Computed values

Formula; Symmetry; System; Method; Remark; Result
Ag(111) deposited on RbSmO2(10-14), lattice match 2; -; -; r2SCAN+rVV10; this method failed a lab check: work of separation; ideal work of separation 0.658 J m-2
Au5NiBi; P4/mmm; -; vdW-DF3-opt1; -; mean density of states in a window of roughly ±0.2 eV centred on EF 0.518 states/eV per atom
amorphous Si3N4; -; Zn on Si's site, mean over sites, Fermi level at the valence band's top, against hcp Zn and Si; r2SCAN meta-GGA; "the same calculation in HSE06 failed its lab check in oxides; a learned potential made the glass"; "formation energy of the defect with charge 0 4.98 eV; formation energy of the defect with charge -1 5.07 eV; formation energy of the defect with charge -2 5.72 eV"
DyPtSb; F-43m; -; r2SCAN meta-GGA; -; "average Dy vibrational frequency ωav 124 cm-1; average Pt vibrational frequency ωav 93 cm-1; average Sb vibrational frequency ωav 134 cm-1"
C34H38N4O2; P-1; -; r2SCAN+rVV10; -; "energy above the convex hull 186 meV per atom; E_coh 4.88 eV atom⁻¹; volumetric mass density 1.33 g/cm^3"
TiO(20-1) deposited on MgSiAs2(001); -; -; r2SCAN+rVV10; -; "d_min (film–substrate) 2.23 Å; interface dipole potential step ΔV -2.32 eV"
RbNaCeBr6; P-31c; -; r2SCAN+rVV10; -; "energy above the convex hull 30 meV per atom; E_coh 3.51 eV atom⁻¹; volumetric mass density 3.58 g/cm^3"
LiMg2Ga; Fm-3m; isolated Cr solute atom; r2SCAN meta-GGA; "it replaces Mg; with a chemical potential of 0.0 eV for the replaced atom"; enthalpy of dissolution of the solute from its elemental form 0.33 eV